DFT results

When K5O6W in C2/m, #12 is calculated with r2SCAN, the ⟨V_Bader⟩(K) is 19.5 Å^3, the ⟨V_Bader⟩(W) is 8.8 Å^3 and the ⟨V_Bader⟩(O) is 16.2 Å^3.
When Al5P3As2 in C2 is calculated with PBEsol, the ε(0) is 10.9.
We ran r2SCAN on MgScHf2N4 in Imma and found that its free-carrier plasma energy without interband screening is 4.96 eV, its minimum unscreened plasma energy over polarizations is 4.68 eV, its lowest plasmon excitation energy is 1.89 eV, its width of the transparent window on the high-energy side of the plasmon is 1.18 eV, its solar absorptance at zero transmittance is 49 % and its visible transmittance T_vis at a film thickness of 10 nm is 94 %.
We ran r2SCAN on IrMnNiScY in P2_1/m, #11 and found that its ρ_calc is 8.02 g/cc, its energy above the convex hull of competing phases is 28 meV/atom, its E_coh is 5.23 eV atom⁻¹ and its DOS at the Fermi level is 0.51 per eV per atom.
We ran PET-OMat-S (machine-learned potential) on Mn2NiSn3 in Cmmm, #65 (remark: without LO-TO splitting) and found that its ω_max(Γ) is 250 cm⁻¹.
When a film of monoclinic YNbO4(22-1) on tetragonal Cs2HgO2(101) is calculated with r2SCAN+rVV10, the work of separation per unit area is 0.699 J m⁻², the shortest interatomic distance across the interface is 2.24 Å and the interface dipole barrier is 2.62 eV.
We ran r2SCAN shifted to the HSE06 gap on Be2KO10P3 in C2/c, #15 and found that its optical absorption edge at 1 μm⁻¹ (direct transitions only) is 8.66 eV, its calculated absorption edge offset above Eg is 1.02 eV, its optical absorption edge at 10 μm⁻¹ (direct transitions only) is 9.62 eV, its α at 589 nm (direct transitions only) is 0.00 per μm and its maximum theoretical PV efficiency for a 0.5-micrometer-thick absorber (direct absorption only) is 0.0 %.
When Te3TlV in C222_1, #20 is calculated with MACE-MPA-0 (machine-learned potential), the wavenumber of the lowest-lying optical phonon at the Brillouin zone centre (negative if imaginary) is -26.33 cm⁻¹.